First-principles data

## BaMgH4 in Cmcm, n-type carriers
HSE06 with spin–orbit coupling results
absolute Seebeck coefficient S(T = 600 K) at doping level N = 1e+18 cm⁻³: -626 μV/K
absolute Seebeck coefficient S(T = 600 K) at doping level N = 1e+19 cm⁻³: -429 μV/K
absolute Seebeck coefficient S(T = 600 K) at doping level N = 1e+20 cm⁻³: -241 μV/K
absolute Seebeck coefficient S(T = 600 K) at doping level N = 1e+21 cm⁻³: -102 μV/K

## Sn3GeO5 in P2_1, hole transport
HSE06 with spin–orbit coupling results
absolute Seebeck coefficient S(T = 600 K) at doping level N = 1e+18 cm⁻³: 571 μV/K
absolute Seebeck coefficient S(T = 600 K) at doping level N = 1e+19 cm⁻³: 374 μV/K
absolute Seebeck coefficient S(T = 600 K) at doping level N = 1e+20 cm⁻³: 192 μV/K
absolute Seebeck coefficient S(T = 600 K) at doping level N = 1e+21 cm⁻³: 66 μV/K

## monoclinic terbium oxyhydroxide, hole transport
HSE06 results
absolute Seebeck coefficient S(T = 600 K) at doping level N = 1e+18 cm⁻³: 683 μV/K
absolute Seebeck coefficient S(T = 600 K) at doping level N = 1e+19 cm⁻³: 485 μV/K
absolute Seebeck coefficient S(T = 600 K) at doping level N = 1e+20 cm⁻³: 289 μV/K
absolute Seebeck coefficient S(T = 600 K) at doping level N = 1e+21 cm⁻³: 120 μV/K

## Ba2BiInSe5 in Cmc21, holes
r2SCAN with spin–orbit coupling results
absolute Seebeck coefficient S(T = 600 K) at doping level N = 1e+18 cm⁻³: 634 μV/K
absolute Seebeck coefficient S(T = 600 K) at doping level N = 1e+19 cm⁻³: 436 μV/K
absolute Seebeck coefficient S(T = 600 K) at doping level N = 1e+20 cm⁻³: 242 μV/K
absolute Seebeck coefficient S(T = 600 K) at doping level N = 1e+21 cm⁻³: 68 μV/K

## KErO2 in R-3m, n-type carriers
HSE06 results
absolute Seebeck coefficient S(T = 600 K) at doping level N = 1e+18 cm⁻³: -642 μV/K
absolute Seebeck coefficient S(T = 600 K) at doping level N = 1e+19 cm⁻³: -445 μV/K
absolute Seebeck coefficient S(T = 600 K) at doping level N = 1e+20 cm⁻³: -252 μV/K
absolute Seebeck coefficient S(T = 600 K) at doping level N = 1e+21 cm⁻³: -92 μV/K

## AuBS2 in C2/c, n-type carriers
r2SCAN with spin–orbit coupling results
absolute Seebeck coefficient S(T = 600 K) at doping level N = 1e+18 cm⁻³: -726 μV/K
absolute Seebeck coefficient S(T = 600 K) at doping level N = 1e+19 cm⁻³: -527 μV/K
absolute Seebeck coefficient S(T = 600 K) at doping level N = 1e+20 cm⁻³: -330 μV/K
absolute Seebeck coefficient S(T = 600 K) at doping level N = 1e+21 cm⁻³: -138 μV/K

## thallium(I) perchlorate in Pnma, hole transport
HSE06 with spin–orbit coupling results
absolute Seebeck coefficient S(T = 600 K) at doping level N = 1e+18 cm⁻³: 706 μV/K
absolute Seebeck coefficient S(T = 600 K) at doping level N = 1e+19 cm⁻³: 508 μV/K
absolute Seebeck coefficient S(T = 600 K) at doping level N = 1e+20 cm⁻³: 312 μV/K
absolute Seebeck coefficient S(T = 600 K) at doping level N = 1e+21 cm⁻³: 138 μV/K

## BeAl2SiN4 in I-42m, n-type carriers
HSE06 with spin–orbit coupling results
absolute Seebeck coefficient S(T = 600 K) at doping level N = 1e+18 cm⁻³: -476 μV/K
absolute Seebeck coefficient S(T = 600 K) at doping level N = 1e+19 cm⁻³: -284 μV/K
absolute Seebeck coefficient S(T = 600 K) at doping level N = 1e+20 cm⁻³: -139 μV/K

## Ag5InF8 in C2/m, hole transport
r2SCAN with spin–orbit coupling results
remark: The undoped crystal's own electrons and holes change the coefficient by 10 μV/K or more up to 10¹⁸ per cm³ at 600 K and up to 10²⁰ at 900 K, and the second set's often at heavier doping and lower temperature too. Those values, of which some even have their sign reversed, hang on the gap, and on giving electrons and holes the same relaxation time. r2SCAN usually makes a gap too narrow. HSE06 gives these bands a gap of 2.23 eV; The holes are so heavy that they may hop rather than move in bands, which the calculation assumes
absolute Seebeck coefficient S(T = 600 K) at doping level N = 1e+18 cm⁻³: 364 μV/K
absolute Seebeck coefficient S(T = 600 K) at doping level N = 1e+19 cm⁻³: 614 μV/K
absolute Seebeck coefficient S(T = 600 K) at doping level N = 1e+20 cm⁻³: 422 μV/K
absolute Seebeck coefficient S(T = 600 K) at doping level N = 1e+21 cm⁻³: 226 μV/K

## BaSn2O3 in C2/c, hole transport
r2SCAN with spin–orbit coupling results
absolute Seebeck coefficient S(T = 600 K) at doping level N = 1e+18 cm⁻³: 628 μV/K
absolute Seebeck coefficient S(T = 600 K) at doping level N = 1e+19 cm⁻³: 430 μV/K
absolute Seebeck coefficient S(T = 600 K) at doping level N = 1e+20 cm⁻³: 234 μV/K
absolute Seebeck coefficient S(T = 600 K) at doping level N = 1e+21 cm⁻³: 72 μV/K

## Mg2HfO4 in C2/m, electrons
r2SCAN with spin–orbit coupling results
absolute Seebeck coefficient S(T = 600 K) at doping level N = 1e+18 cm⁻³: -518 μV/K
absolute Seebeck coefficient S(T = 600 K) at doping level N = 1e+19 cm⁻³: -322 μV/K
absolute Seebeck coefficient S(T = 600 K) at doping level N = 1e+20 cm⁻³: -145 μV/K
absolute Seebeck coefficient S(T = 600 K) at doping level N = 1e+21 cm⁻³: -49 μV/K

## SmBi2O4I in P4/mmm, n-type carriers
r2SCAN with spin–orbit coupling results
absolute Seebeck coefficient S(T = 600 K) at doping level N = 1e+18 cm⁻³: -424 μV/K
absolute Seebeck coefficient S(T = 600 K) at doping level N = 1e+19 cm⁻³: -232 μV/K
absolute Seebeck coefficient S(T = 600 K) at doping level N = 1e+20 cm⁻³: -81 μV/K

## NaBaBO3 in C2/m, hole transport
HSE06 with spin–orbit coupling results
remark: The holes are so heavy that they may hop rather than move in bands, which the calculation assumes
absolute Seebeck coefficient S(T = 600 K) at doping level N = 1e+18 cm⁻³: 804 μV/K
absolute Seebeck coefficient S(T = 600 K) at doping level N = 1e+19 cm⁻³: 606 μV/K
absolute Seebeck coefficient S(T = 600 K) at doping level N = 1e+20 cm⁻³: 408 μV/K
absolute Seebeck coefficient S(T = 600 K) at doping level N = 1e+21 cm⁻³: 215 μV/K

## calcium magnesium metasilicate in C2/c, n-type carriers
HSE06 with spin–orbit coupling results
absolute Seebeck coefficient S(T = 600 K) at doping level N = 1e+18 cm⁻³: -488 μV/K
absolute Seebeck coefficient S(T = 600 K) at doping level N = 1e+19 cm⁻³: -293 μV/K
absolute Seebeck coefficient S(T = 600 K) at doping level N = 1e+20 cm⁻³: -120 μV/K

## SrSn3Te4 in P4/mmm, n-type carriers
r2SCAN with spin–orbit coupling results
remark: The undoped crystal's own electrons and holes change the coefficient by 10 μV/K or more up to 10¹⁹ per cm³ at 600 K and up to 10¹⁹ at 900 K, and the second set's often at heavier doping and lower temperature too. Those values, of which some even have their sign reversed, hang on the gap, and on giving electrons and holes the same relaxation time. r2SCAN usually makes a gap too narrow. HSE06 gives these bands a gap of 0.29 eV
absolute Seebeck coefficient S(T = 600 K) at doping level N = 1e+18 cm⁻³: -22 μV/K
absolute Seebeck coefficient S(T = 600 K) at doping level N = 1e+19 cm⁻³: -221 μV/K
absolute Seebeck coefficient S(T = 600 K) at doping level N = 1e+20 cm⁻³: -148 μV/K
absolute Seebeck coefficient S(T = 600 K) at doping level N = 1e+21 cm⁻³: -95 μV/K

## SrZn2P2 in P-3m1, hole transport
HSE06 with spin–orbit coupling results
absolute Seebeck coefficient S(T = 600 K) at doping level N = 1e+18 cm⁻³: 554 μV/K
absolute Seebeck coefficient S(T = 600 K) at doping level N = 1e+19 cm⁻³: 358 μV/K
absolute Seebeck coefficient S(T = 600 K) at doping level N = 1e+20 cm⁻³: 181 μV/K
absolute Seebeck coefficient S(T = 600 K) at doping level N = 1e+21 cm⁻³: 65 μV/K

## ScPSe4 in P-1, n-type carriers
r2SCAN with spin–orbit coupling results
remark: The undoped crystal's own electrons and holes change the coefficient by 10 μV/K or more up to 10¹⁸ per cm³ at 900 K, and the second set's often at heavier doping and lower temperature too. Those values hang on the gap, and on giving electrons and holes the same relaxation time. r2SCAN usually makes a gap too narrow. HSE06 gives these bands a gap of 1.72 eV
absolute Seebeck coefficient S(T = 600 K) at doping level N = 1e+18 cm⁻³: -614 μV/K
absolute Seebeck coefficient S(T = 600 K) at doping level N = 1e+19 cm⁻³: -416 μV/K
absolute Seebeck coefficient S(T = 600 K) at doping level N = 1e+20 cm⁻³: -222 μV/K
absolute Seebeck coefficient S(T = 600 K) at doping level N = 1e+21 cm⁻³: -62 μV/K

## KNaMg2Si4O10F2 in C2/m, hole transport
HSE06 with spin–orbit coupling results
remark: The holes are so heavy that they may hop rather than move in bands, which the calculation assumes
absolute Seebeck coefficient S(T = 600 K) at doping level N = 1e+18 cm⁻³: 797 μV/K
absolute Seebeck coefficient S(T = 600 K) at doping level N = 1e+19 cm⁻³: 598 μV/K
absolute Seebeck coefficient S(T = 600 K) at doping level N = 1e+20 cm⁻³: 400 μV/K
absolute Seebeck coefficient S(T = 600 K) at doping level N = 1e+21 cm⁻³: 203 μV/K

## calcium pyrovanadate in C2/m, hole transport
r2SCAN with spin–orbit coupling results
absolute Seebeck coefficient S(T = 600 K) at doping level N = 1e+18 cm⁻³: 819 μV/K
absolute Seebeck coefficient S(T = 600 K) at doping level N = 1e+19 cm⁻³: 621 μV/K
absolute Seebeck coefficient S(T = 600 K) at doping level N = 1e+20 cm⁻³: 423 μV/K
absolute Seebeck coefficient S(T = 600 K) at doping level N = 1e+21 cm⁻³: 228 μV/K

## CaAl2Ge2 in P-3m1, hole transport
r2SCAN with spin–orbit coupling results
remark: The undoped crystal's own electrons and holes change the coefficient by 10 μV/K or more up to 10²⁰ per cm³ at 300 K, up to 10²⁰ at 600 K and up to 10²⁰ at 900 K, and the second set's often at heavier doping and lower temperature too. Those values, of which some even have their sign reversed, hang on the overlap, and on giving electrons and holes the same relaxation time. r2SCAN can close a real gap. HSE06 gives these bands no gap
absolute Seebeck coefficient S(T = 600 K) at doping level N = 1e+18 cm⁻³: -64 μV/K
absolute Seebeck coefficient S(T = 600 K) at doping level N = 1e+19 cm⁻³: -62 μV/K
absolute Seebeck coefficient S(T = 600 K) at doping level N = 1e+20 cm⁻³: -28 μV/K
absolute Seebeck coefficient S(T = 600 K) at doping level N = 1e+21 cm⁻³: 51 μV/K

## LaHfTaO6 in P-31c, n-type carriers
r2SCAN with spin–orbit coupling results
absolute Seebeck coefficient S(T = 600 K) at doping level N = 1e+18 cm⁻³: -810 μV/K
absolute Seebeck coefficient S(T = 600 K) at doping level N = 1e+19 cm⁻³: -611 μV/K
absolute Seebeck coefficient S(T = 600 K) at doping level N = 1e+20 cm⁻³: -413 μV/K
absolute Seebeck coefficient S(T = 600 K) at doping level N = 1e+21 cm⁻³: -217 μV/K

## tetragonal indium monotelluride, n-type carriers
r2SCAN with spin–orbit coupling results
remark: The undoped crystal's own electrons and holes change the coefficient by 10 μV/K or more up to 10¹⁹ per cm³ at 300 K, up to 10²⁰ at 600 K and up to 10²⁰ at 900 K, and the second set's often at heavier doping and lower temperature too. Those values hang on the overlap, and on giving electrons and holes the same relaxation time. r2SCAN can close a real gap. HSE06 gives these bands a gap of 0.15 eV
absolute Seebeck coefficient S(T = 600 K) at doping level N = 1e+18 cm⁻³: -68 μV/K
absolute Seebeck coefficient S(T = 600 K) at doping level N = 1e+19 cm⁻³: -87 μV/K
absolute Seebeck coefficient S(T = 600 K) at doping level N = 1e+20 cm⁻³: -139 μV/K
absolute Seebeck coefficient S(T = 600 K) at doping level N = 1e+21 cm⁻³: -72 μV/K

## KTlO2 in R-3m, hole transport
HSE06 with spin–orbit coupling results
absolute Seebeck coefficient S(T = 600 K) at doping level N = 1e+18 cm⁻³: 849 μV/K
absolute Seebeck coefficient S(T = 600 K) at doping level N = 1e+19 cm⁻³: 651 μV/K
absolute Seebeck coefficient S(T = 600 K) at doping level N = 1e+20 cm⁻³: 453 μV/K
absolute Seebeck coefficient S(T = 600 K) at doping level N = 1e+21 cm⁻³: 259 μV/K

## V2Mo2O11 in R-3m, n-type carriers
HSE06 with spin–orbit coupling results
absolute Seebeck coefficient S(T = 600 K) at doping level N = 1e+18 cm⁻³: -659 μV/K
absolute Seebeck coefficient S(T = 600 K) at doping level N = 1e+19 cm⁻³: -462 μV/K
absolute Seebeck coefficient S(T = 600 K) at doping level N = 1e+20 cm⁻³: -276 μV/K
absolute Seebeck coefficient S(T = 600 K) at doping level N = 1e+21 cm⁻³: -141 μV/K

## Ba2Zr3O8 in C2/m, hole transport
HSE06 with spin–orbit coupling results
absolute Seebeck coefficient S(T = 600 K) at doping level N = 1e+18 cm⁻³: 817 μV/K
absolute Seebeck coefficient S(T = 600 K) at doping level N = 1e+19 cm⁻³: 618 μV/K
absolute Seebeck coefficient S(T = 600 K) at doping level N = 1e+20 cm⁻³: 420 μV/K
absolute Seebeck coefficient S(T = 600 K) at doping level N = 1e+21 cm⁻³: 223 μV/K

## BaReH9 in P63/mmc, electrons
HSE06 with spin–orbit coupling results
absolute Seebeck coefficient S(T = 600 K) at doping level N = 1e+18 cm⁻³: -640 μV/K
absolute Seebeck coefficient S(T = 600 K) at doping level N = 1e+19 cm⁻³: -443 μV/K
absolute Seebeck coefficient S(T = 600 K) at doping level N = 1e+20 cm⁻³: -252 μV/K
absolute Seebeck coefficient S(T = 600 K) at doping level N = 1e+21 cm⁻³: -110 μV/K

## MgNiF6 in R-3, electrons
r2SCAN+U with spin–orbit coupling results
remark: The electrons are so heavy that they may hop rather than move in bands, which the calculation assumes
absolute Seebeck coefficient S(T = 600 K) at doping level N = 1e+18 cm⁻³: -877 μV/K
absolute Seebeck coefficient S(T = 600 K) at doping level N = 1e+19 cm⁻³: -679 μV/K
absolute Seebeck coefficient S(T = 600 K) at doping level N = 1e+20 cm⁻³: -480 μV/K
absolute Seebeck coefficient S(T = 600 K) at doping level N = 1e+21 cm⁻³: -281 μV/K

## α-yttrium fluorosulfide in P4/nmm, hole transport
r2SCAN with spin–orbit coupling results
absolute Seebeck coefficient S(T = 600 K) at doping level N = 1e+18 cm⁻³: 666 μV/K
absolute Seebeck coefficient S(T = 600 K) at doping level N = 1e+19 cm⁻³: 468 μV/K
absolute Seebeck coefficient S(T = 600 K) at doping level N = 1e+20 cm⁻³: 280 μV/K
absolute Seebeck coefficient S(T = 600 K) at doping level N = 1e+21 cm⁻³: 133 μV/K

## K2Mg(CO3)2 in R-3m, electrons
r2SCAN with spin–orbit coupling results
absolute Seebeck coefficient S(T = 600 K) at doping level N = 1e+18 cm⁻³: -601 μV/K
absolute Seebeck coefficient S(T = 600 K) at doping level N = 1e+19 cm⁻³: -404 μV/K
absolute Seebeck coefficient S(T = 600 K) at doping level N = 1e+20 cm⁻³: -213 μV/K
absolute Seebeck coefficient S(T = 600 K) at doping level N = 1e+21 cm⁻³: -69 μV/K

## SrZrSi2O7 in P2_1/c, n-type carriers
r2SCAN with spin–orbit coupling results
remark: The electrons are so heavy that they may hop rather than move in bands, which the calculation assumes
absolute Seebeck coefficient S(T = 600 K) at doping level N = 1e+18 cm⁻³: -764 μV/K
absolute Seebeck coefficient S(T = 600 K) at doping level N = 1e+19 cm⁻³: -566 μV/K
absolute Seebeck coefficient S(T = 600 K) at doping level N = 1e+20 cm⁻³: -368 μV/K
absolute Seebeck coefficient S(T = 600 K) at doping level N = 1e+21 cm⁻³: -169 μV/K

## Li2Si in R-3m, n-type carriers
HSE06 with spin–orbit coupling results
absolute Seebeck coefficient S(T = 600 K) at doping level N = 1e+18 cm⁻³: -5 μV/K
absolute Seebeck coefficient S(T = 600 K) at doping level N = 1e+19 cm⁻³: -5 μV/K
absolute Seebeck coefficient S(T = 600 K) at doping level N = 1e+20 cm⁻³: -5 μV/K
absolute Seebeck coefficient S(T = 600 K) at doping level N = 1e+21 cm⁻³: -4 μV/K

## ordered Cd0.25Zn0.75O in P3m1, hole transport
HSE06 with spin–orbit coupling results
absolute Seebeck coefficient S(T = 600 K) at doping level N = 1e+18 cm⁻³: 730 μV/K
absolute Seebeck coefficient S(T = 600 K) at doping level N = 1e+19 cm⁻³: 531 μV/K
absolute Seebeck coefficient S(T = 600 K) at doping level N = 1e+20 cm⁻³: 333 μV/K
absolute Seebeck coefficient S(T = 600 K) at doping level N = 1e+21 cm⁻³: 141 μV/K